{"compound": "ScHfNi", "space_group": "Fmmm", "method": "PBE", "cell volume V (24 atoms) [Å³]": 441.1}
{"compound": "Cs2Rb2PdTe2Cl2", "space_group": "Cmcm", "method": "r2SCAN+rVV10", "unit cell volume [Å³]": 1230, "number of atoms in the cell": 36}
{"compound": "Sc4Ru3Si", "space_group": "P4/mmm", "method": "PBEsol", "volume of the conventional unit cell [Å³]": 129.2, "number of formula units Z": 1, "volume per atom [Å³]": 16.15}
{"compound": "SnPbSSe", "space_group": "R3m", "method": "SCAN", "unit cell volume (hexagonal axes, 12 atoms) [Å³]": 327.6}